DFT results

Q: What does r²SCAN+rVV10 give for BaSrSb3 in No. 44?
A: The net magnetic moment is 0.00 μB/formula unit.

Q: What does PBEsol+SOC give for Fe3PbGe2 in No. 187 (remark: another spin order may be lower)?
A: The net magnetic moment is 6.09 μB/formula unit.

Q: What does r²SCAN give for Ba3InN3 in P4/nmm?
A: The net magnetic moment is 0.00 μB/formula unit.

Task: estimate the PBE result for VFe2B in No. 225.
Answer: net magnetic moment 0.00 μB/formula unit

Q: What does r²SCAN give for RaBaN2H2 in No. 109?
A: The net magnetic moment is 0.00 μB/formula unit.

Task: estimate the rev-vdW-DF2 result for W2VSnTe8 in P3m1 (remark: another spin order may be lower).
Answer: net magnetic moment 0.70 μB/formula unit

Task: estimate the PBE result for Mn2NiPd in P4/mmm.
Answer: net magnetic moment 0.00 μB/formula unit

Q: What does WC give for Li4Co3OF8 in Cm (remark: another spin order may be lower)?
A: The net magnetic moment is 9.00 μB/formula unit.

Task: estimate the PBE result for TiMo in No. 123.
Answer: net magnetic moment 0.25 μB/formula unit

Q: What does r²SCAN+rVV10 give for WMoSe3S in No. 31?
A: The net magnetic moment is 0.00 μB/formula unit.

Q: What does PBEsol give for NbZrTi2O8 in P-4m2 (remark: another spin order may be lower)?
A: The net magnetic moment is 0.84 μB/formula unit.

Task: estimate the r²SCAN result for antiperovskite Ba3SnO in No. 221.
Answer: net magnetic moment 0.00 μB/formula unit

Task: estimate the PBEsol result for CoPd in Pmmn (remark: another spin order may be lower).
Answer: net magnetic moment 2.14 μB/formula unit

Task: estimate the r²SCAN+rVV10 result for LaCuAs in No. 194.
Answer: net magnetic moment 0.00 μB/formula unit

Task: estimate the B3LYP result for ytterbium hexaboride in No. 221.
Answer: net magnetic moment 0.00 μB/formula unit

Task: estimate the r²SCAN+rVV10 result for RuHBr4 in No. 15.
Answer: net magnetic moment 0.00 μB/formula unit

Task: estimate the r²SCAN result for CoPd3 in No. 194.
Answer: net magnetic moment 3.17 μB/formula unit

Q: What does PBE give for V2BS in P63/mmc?
A: The net magnetic moment is 0.00 μB/formula unit.

Task: estimate the r²SCAN result for Sc9Hg4B16 in No. 187.
Answer: net magnetic moment 0.00 μB/formula unit

Q: What does r²SCAN give for MnCo5P in No. 123 (remark: another spin order may be lower)?
A: The net magnetic moment is 9.61 μB/formula unit.

Task: estimate the PBE0 result for HeSiO2 in No. 152.
Answer: net magnetic moment 0.00 μB/formula unit

Q: What does r²SCAN give for MgGa2SiN4 in No. 121?
A: The net magnetic moment is 0.00 μB/formula unit.

Q: What does r²SCAN+rVV10 give for MoSI in No. 216?
A: The net magnetic moment is 0.00 μB/formula unit.

Q: What does r²SCAN give for β-ditantalum nitride?
A: The net magnetic moment is 0.00 μB/formula unit.

Q: What does r²SCAN give for Mn3Co4Pt in No. 115 (remark: doubtful; another spin order may be lower)?
A: The net magnetic moment is 5.70 μB/formula unit.

Q: What does HSE06 give for Rb3Ag3P2 in No. 166?
A: The net magnetic moment is 0.00 μB/formula unit.

Q: What does PBE+U give for CdV2P4O14 in No. 2?
A: The net magnetic moment is 4.00 μB/formula unit.

Q: What does r²SCAN+rVV10 give for La3MgBi5 in No. 193?
A: The net magnetic moment is 0.00 μB/formula unit.

Q: What does r²SCAN give for MnCoNi3Ga4 in No. 123 (remark: the magnetic order is undecided)?
A: The net magnetic moment is 5.05 μB/formula unit.

Task: estimate the HSE06 result for CrAu8Ag2 in P-1 (remark: not the ground state).
Answer: net magnetic moment 4.37 μB/formula unit

Task: estimate the r²SCAN result for Mg2VO3 in No. 71.
Answer: net magnetic moment 0.00 μB/formula unit

Task: estimate the PBEsol result for Mn3InC in No. 221 (remark: other calculations of this phase find no net moment).
Answer: net magnetic moment 4.39 μB/formula unit